Calculated properties

- Y3Pt12Sb [P4/mmm]: r²SCAN B0 192 GPa
- Ba2BiFeS5 [Pnma, orthorhombic]: r²SCAN+rVV10 formation enthalpy -1.45 eV atom⁻¹
- Co2Ni3Ag [P4/mmm, tetragonal], +1.5% biaxial strain in the (001) plane, other dimensions held: DFT-LDA electronic DOS in a window of about ±0.2 eV centered on the Fermi energy 1.121 states/eV per atom, spin polarization near the Fermi level -73.02 %, maximum spin magnetic moment on a single atom 1.821 Bohr magnetons
- CaY5Al4 [P4/mmm, tetragonal]: r²SCAN unscreened free-carrier plasma energy ħω_p 2.22 eV, minimum unscreened ħω_p over polarizations 1.59 eV, energy of the lowest plasmon mode 12.77 eV, plasmonic figure of merit −ε′/ε″ at 633 nm 0.17, solar absorptance at zero transmittance 41 %, visible light transmission (VLT) through a 10 nm film 22 %
- K2ReH9 [P-62m]: r²SCAN dominant Raman mode frequency 2069 1/cm, area percentage of the strongest Raman peak 32, scattering efficiency of the strongest Raman line 270 ×10⁻⁹ per cm per sr, total Raman efficiency S_tot 830 ×10⁻⁹ per cm per sr, directionally averaged high-frequency permittivity 2.69
- K3LiO2 [Pn-3m, cubic]: MACE-MPA-0 (machine-learned potential) (remark: doubtful: the cell and its end members may not have kept one structure) ΔE_mix vs. Fm-3m Li2O and Fm-3m K2O 229.8 meV atom⁻¹
- Li3Sb(100) [Fm-3m] covered by SmRh(100) [Pm-3m]: r²SCAN+rVV10 minimum atom–atom distance between film and substrate 2.42 angstrom, interface dipole (ID) 1.91 eV
- Ag5Au [Amm2, orthorhombic]: r²SCAN stiffness matrix element C11 171 GPa, stiffness matrix element C12 81.2 GPa, stiffness matrix element C13 77.5 GPa, stiffness matrix element C22 148 GPa, stiffness matrix element C23 101 GPa, stiffness matrix element C33 154 GPa
- CrRh2 [Immm, orthorhombic]: HSE (remark: not the ground state; doubtful) formation enthalpy 0.35 eV atom⁻¹
- Ca3La3AsP2S3 [Cm]: HISS (remark: doubtful) electron effective mass m* 0.34 m₀
- La2Ir3Ga5 [Ibam, orthorhombic], 193Ir Mössbauer parameters: r²SCAN ⟨δ⟩ relative to Ir metal 0.10 mm/s
- Sr3LaZn4 [P4/mmm, tetragonal]: r²SCAN width of the hyperbolic region 0.00 eV, interband ε2 averaged over 800–2500 nm 38
- Ta2Co2AlSb [I-42d, tetragonal]: HSE calculated Eg^dir 1.37 eV, calculated electronic band gap Eg with SOC included 1.31 eV, calculated min. direct gap (incl. SOC) 1.31 eV
- Na6SnCl8 [Fm-3m, cubic]: r²SCAN+rVV10 rms atomic displacement of sodium per Cartesian direction at 0 K 0.074 angstrom, rms atomic displacement of tin per Cartesian direction at 0 K 0.046 angstrom, rms atomic displacement of chlorine per Cartesian direction at 0 K 0.065 angstrom
- BaMgSiO4 [P63, hexagonal]: r²SCAN B0 78 GPa
- Mg4CoCu3 [P4/mmm, tetragonal]: HSE electronic DOS in a window of about ±0.2 eV centered on the Fermi energy 0.277 states/eV per atom, spin polarization near the Fermi level -15.82 %, maximum spin magnetic moment on a single atom 1.931 Bohr magnetons